## amorphous GeO₂/Ge(001) stack
r2SCAN with dielectric-dependent hybrid r2SCAN band edges results
remark: a learned potential made the glass; this method missed its lab check
valence band offset (barrier for holes): 4.69 eV
internal photoemission threshold: 2.60 eV
expt.: the interface of Ge with GeO2: valence band offset = 3.8 eV (Ge's edge is the higher)

## crystalline Nb₃Sc on top of amorphous ZrO₂, with 2 O/nm² at the interface
r2SCAN with HSE06 band edges results
remark: a learned potential made the glass; doubtful
Φ_Bp: 4.223 eV

## amorphous Ho₂O₃/GaN stack
r2SCAN with hybrid band edges results
remark: a learned potential made the glass; 4f levels left out
valence band offset (barrier for holes): 1.206 eV

## crystalline WZr on top of amorphous HfO₂, with 4.5 O/nm² at the interface
r2SCAN with HSE06 band edges results
remark: a learned potential made the glass; doubtful
Φ_Bp: 4.263 eV

## crystalline Pt₃Nb on top of amorphous ZrO₂, with 4.5 O/nm² at the interface
r2SCAN with HSE06 band edges results
remark: a learned potential made the glass; doubtful
Φ_Bp: 2.751 eV

## crystalline Ti3Zr on amorphous Al2O3
r2SCAN with HSE06 band edges results
remark: a learned potential made the glass; doubtful
Φ_Bp: 4.844 eV

## largely disordered Sc₃Pt on top of amorphous HfSiO₄, with 2 O/nm² at the interface
r2SCAN with HSE06 band edges results
remark: a learned potential made the glass; doubtful
Φ_Bp: 5.01 eV

## TiS₂/1L PbI₂ contact
r2SCAN+rVV10 with HSE06 band edges results
remark: this method failed a lab check: a barrier's change between two contacts, against spectra
Φ_Bp: 0.926 eV

## La₃Nb on top of amorphous ZrO₂
r2SCAN with HSE06 band edges results
remark: a learned potential made the glass; doubtful
Φ_Bp: 4.292 eV

## crystalline Zr₃AlC₄ on top of amorphous Al₂O₃, with 4.5 O/nm² at the interface
r2SCAN with HSE06 band edges results
remark: a learned potential made the glass; doubtful
Φ_Bp: 4.626 eV

## MoZr on amorphous ZrO2
r2SCAN with HSE06 band edges results
remark: a learned potential made the glass; doubtful
Φ_Bp: 4.11 eV

## amorphous Ga₀.₆Ge₀.₄O₁.₇/4H-SiC stack
r2SCAN with hybrid band edges results
remark: a learned potential made the glass
valence band offset (barrier for holes): 3.233 eV

## BiPt on top of amorphous HfSiO₄
r2SCAN with HSE06 band edges results
remark: a learned potential made the glass; doubtful
Φ_Bp: 4.47 eV

## largely disordered Ta₃Ba on top of amorphous Al₂O₃, with 2 O/nm² at the interface
r2SCAN with HSE06 band edges results
remark: a learned potential made the glass; doubtful
Φ_Bp: 5.161 eV

## Pt(100) (Fm3̄m)/Bi₁₂SiO₂₀(110) (I23) interface
r2SCAN+rVV10 with HSE06 band edges results
remark: this method failed a lab check: a barrier's change between two metals on one substrate
Φ_Bp: 1.77 eV

## W₃Os on top of amorphous ZrO₂
r2SCAN with HSE06 band edges results
remark: a learned potential made the glass; doubtful
Φ_Bp: 3.74 eV

## amorphous Zr₀.₉Mg₀.₁O₁.₉/GaN stack
r2SCAN with hybrid band edges results
remark: a learned potential made the glass
valence band offset (barrier for holes): 1.161 eV

## Ag(110) (Fm3̄m)/Sb₂TeSe₂(0001) (R3m) interface
r2SCAN+rVV10 with HSE06 band edges results
remark: this method failed a lab check: a barrier's change between two metals on one substrate
Φ_Bp: 0.727 eV

## largely disordered AlTl on top of amorphous HfO₂, with 4.5 O/nm² at the interface
r2SCAN with HSE06 band edges results
remark: a learned potential made the glass; doubtful
Φ_Bp: 4.253 eV

## CdTc on amorphous HfO2
r2SCAN with HSE06 band edges results
remark: a learned potential made the glass; doubtful
Φ_Bp: 4.104 eV

## largely disordered RuSc on top of amorphous Al₂O₃, with 4.5 O/nm² at the interface
r2SCAN with HSE06 band edges results
remark: a learned potential made the glass; doubtful
Φ_Bp: 5.012 eV

## Bi₃Ni on top of amorphous HfO₂
r2SCAN with HSE06 band edges results
remark: a learned potential made the glass; doubtful
Φ_Bp: 3.426 eV

## amorphous Hf₂P₂O₉/GaN stack
r2SCAN with hybrid band edges results
remark: a learned potential made the glass
valence band offset (barrier for holes): 1.748 eV

## Ti₃Al(0001) (P6₃/mmc)/Li₂O(111) (Fm3̄m) interface
r2SCAN+rVV10 with HSE06 band edges results
remark: this method failed a lab check: a barrier's change between two metals on one substrate
Φ_Bp: 4.39 eV

## crystalline Ta₃VN₄ on top of amorphous ZrO₂, with 4.5 O/nm² at the interface
r2SCAN with HSE06 band edges results
remark: a learned potential made the glass; doubtful
Φ_Bp: 3.521 eV

## HfNi on top of amorphous ZrO₂
r2SCAN with HSE06 band edges results
remark: a learned potential made the glass; doubtful
Φ_Bp: 4.20 eV

## Ba₃Sb on top of amorphous SiO₂
r2SCAN with HSE06 band edges results
remark: a learned potential made the glass; doubtful
Φ_Bp: 6.55 eV

## crystalline PdTa on amorphous Al2O3 with 7 O/nm² between them
r2SCAN with HSE06 band edges results
remark: a learned potential made the glass; doubtful
Φ_Bp: 3.379 eV

## crystalline Nb₃Cr on top of amorphous ZrO₂
r2SCAN with HSE06 band edges results
remark: a learned potential made the glass; doubtful
Φ_Bp: 4.075 eV

## Ba₃Sn on top of amorphous SiO₂
r2SCAN with HSE06 band edges results
remark: a learned potential made the glass; doubtful
Φ_Bp: 6.563 eV

## amorphous Si0.8La0.2O1.9 on 4H-SiC
r2SCAN with hybrid band edges results
remark: a learned potential made the glass
valence band offset (barrier for holes): 2.586 eV

## amorphous Al₂Zr₂O₇/GaN stack
r2SCAN with hybrid band edges results
remark: a learned potential made the glass
valence band offset (barrier for holes): 1.295 eV